r²SCAN+rVV10 run on rubidium thallium silver chloride (Rb4Tl3AgCl8) (R-3m) finished: Rb 4p orbital occupancy per atom = 6.0, VBM-referenced center of mass of the occupied Rb 4p partial DOS = -9.32 eV, Tl 6s orbital occupancy per atom = 1.9, VBM-referenced center of mass of the occupied Tl 6s partial DOS = -2.98 eV, Tl 6p orbital occupancy per atom = 0.8, Ag 4d orbital occupancy per atom = 10
a learned potential, quasi-harmonic to first order, on a structure that the potential relaxed and DFT didn't run on Al6CdSiSb8 (P-42m) finished: mean linear thermal expansivity at 300 K calculated with a machine-learned force field (MLFF) = 4.5 ×10⁻⁶ K⁻¹, average linear CTE (300–1000 K, MLIP) = 5.2 ×10⁻⁶ K⁻¹, thermodynamic Grüneisen parameter at 300 K computed with a machine-learned interatomic potential = 0.60, (∂P/∂T)_V at 300 K from a machine-learned interatomic potential = 0.78 MPa/K, linear thermal expansion coefficient along the a axis at 300 K from a machine-learning potential = 4.5 ×10⁻⁶ K⁻¹, linear thermal expansion coefficient along the b axis at 300 K from a machine-learned potential = 4.5 ×10⁻⁶ K⁻¹
r2SCAN meta-GGA run on calcium nickel silicide (CaNi2Si2) (I4/mmm) finished: real dielectric function ε1(633 nm) = -2.8, imaginary part of the dielectric function at 633 nm = 8.0
r²SCAN+U run on sarcopside ferrous phosphate finished: rms displacement of O along the a axis at 298 K = 0.093 Å, RMS atomic displacement (O, b axis, 298 K) = 0.084 Å, rms displacement of O along c at 298 K = 0.091 Å
r²SCAN+rVV10 shifted to the HSE06 gap run on Ca4O5H2 (P-3m1) finished: photon energy hν at the 1 per micron onset of direct absorption = 5.99 eV, calculated excess of the optical onset over the energy gap = 0.20 eV, photon energy hν at the 10 per micron onset of direct absorption = 6.06 eV, direct contribution to the absorption coefficient at 589 nm = 0.00 per μm, limiting efficiency of a 0.5-micrometre-thick solar cell based on the direct absorption spectrum = 0.0 %
RS-DDH run on Cd2SiGeN4 (I-4), 1 + 1 superlattice finished: calculated energy band gap = 2.62 eV
r2SCAN meta-GGA run on calcium titanium oxide (Ca2TiO4) (I4/mmm), (0 0 1)-oriented surface finished: surface formation energy = 1.08 J m-2
r2SCAN meta-GGA run on Pt4Sb3As (P-6m2) finished: resistivity–mean free path product along the worst axis = 14.2 ×10⁻¹⁶ Ω m²